| Formula | Space group | Method | Remark | Result |
|---|---|---|---|---|
| ZrPtP2Cl2 | Pm, #6 | SevenNet-l3i5+D3(BJ) (machine-learned potential) | doubtful: it relaxed to a cell whose proportions differ from the given one's by over 8% | unit-cell volume (Z = 1) 122.3 Å³ |
| Lu3Al | Pm-3m, #221 | DFT-PBEsol | - | unit-cell volume (Z = 1) 95.54 Å³ |
| SnAs4 | I4_1/a, #88 | DFT-r2SCAN | - | unit-cell volume 498.8 Å³; number of atoms in the cell 20 |
| B-tantalum(V) oxide | - | DFT-r2SCAN | - | unit-cell volume (28 atoms) 335.2 Å³ |
| Sc2Cu3Au | P4mm, #99 | DFT-r2SCAN | - | unit-cell volume (Z = 1) 94.62 Å³ |
| rock-salt lanthanum monosulfide | - | optB86b-vdW | - | unit-cell volume 199.7 Å³; number of atoms in the cell 8 |
| MoPt4 | I4/m, #87 | DFT-r2SCAN | - | unit-cell volume 151.9 Å³; number of atoms in the cell 10 |
| Sb2InP3 | P-6m2, #187 | DFT-PBEsol | - | unit-cell volume (6 atoms) 154.6 Å³ |